First-principles data

With r²SCAN, we obtain for CrIrPt2 (P4/mmm, No. 123) a net magnetic moment of 0.63 μB/atom.
Calculations on Cs2KRuCl6 (Fm-3m, No. 225) with r2SCAN+rVV10 yield a net magnetic moment of 0.10 μB/atom.
With r²SCAN, we obtain for CaAg2PuS4 (I-4m2, No. 119) a net magnetic moment of 0.53 μB/atom.
With optB88-vdW, we obtain for Li2EuGeS4 (I-42m) a net magnetic moment of 0.87 μB/atom.
With r²SCAN, we obtain for Li3Mn3RhS8 (R-3m) a net magnetic moment of 0.23 μB/atom.
Calculations on Gd2Ru2O7 (Fd-3m) with r²SCAN yield a net magnetic moment of 0.00 μB/atom.
With r2SCAN+U+rVV10, we obtain for CaMnSn2Br8 (P2/m) a net magnetic moment of 0.00 μB/atom.
Calculations on Hf2Ti3Zn3 (Pmmm, No. 47) with r²SCAN yield a net magnetic moment of 0.00 μB/atom.
Calculations on MgMn5Pd6 (Cmmm) with r²SCAN yield a net magnetic moment of 0.00 μB/atom.
With r²SCAN, we obtain for FeCo2PtB2 (Fmm2, No. 42) a net magnetic moment of 0.93 μB/atom.
Calculations on AgTiVO5 (Cc, No. 9) with r²SCAN yield a net magnetic moment of 0.00 μB/atom.
With r²SCAN, we obtain for Sr3GeO (Pnma, No. 62) a net magnetic moment of 0.00 μB/atom.